DFT results

Mg3HfAu4 [P4/mmm] / DFT (r2SCAN) / density of states at the Fermi level with spin-orbit coupling: 0.39 per eV per atom
Sr2Cu2S3 [C2/m] / r2SCAN with spin–orbit coupling / valence-band spin splitting Δv: 0.00 meV / valence-band spin-splitting coefficient α: 0.00 eV Å / spin-orbit-induced spin splitting in the conduction band: 0.00 meV / SOC-induced spin-splitting parameter α (conduction band): 0.00 eV Å
BeCN2 [I-4m2] / DFT (r2SCAN) / average volume per atom: 9.5 Å³/atom
FeCo2Ni3 [P21/m] / DFT (r2SCAN) / net spin moment: 1.43 μB/atom
I4/m Nb5Se4(100) on Fm-3m MgS(100) / r2SCAN+rVV10 / shortest interfacial contact distance: 3.09 Å / potential step due to the interface dipole: -0.202 eV
ordered Hg0.25Cd0.75Te [P-43m] / r2SCAN+rVV10 and r2SCAN / maximum thickness-shear electromechanical coupling coefficient k²: 0.4 % / maximum e31,f of a clamped film: 0.10 C/m² / max. energy harvesting FoM: 0.1 GPa
Bi2TeS2 [R-3m] / r2SCAN+rVV10 / electron effective mass m*: 0.21 m_e
CaLaNi2Pb2 [P-3m1] / PBEsol+DMFT / maximum long-time d-shell magnetic moment in the paramagnetic phase: 0.124 Bohr magnetons / highest instantaneous on-site magnetic moment of the d electrons: 0.989 Bohr magnetons / quasiparticle mass enhancement factor m*/mb: 1.354